First-principles data

[r2SCAN meta-GGA] rock salt LiF: degree of cancellation of the positive thermal expansivity contribution by negative-γ phonon modes at room temperature (r2SCAN meta-GGA) = 0.0 %